Formula; Symmetry; Functional; Result
tetragonal ZrTi3As2; I4mm; DFT (r2SCAN); conventional cell volume (12 atoms) 202.4 Å³
orthorhombic ZnHg4SeTe4; Imm2; DFT (LDA); "conventional cell volume 607.6 Å³; number of formula units Z 2"
orthorhombic CrIr2Ag; Pmma; DFT (r2SCAN); "unit cell volume (Z = 20) 1165 Å³; volume per atom 14.56 Å³"
hexagonal AlB2N3; P-6m2; r2SCAN+rVV10; unit cell volume (Z = 2) 125.8 Å³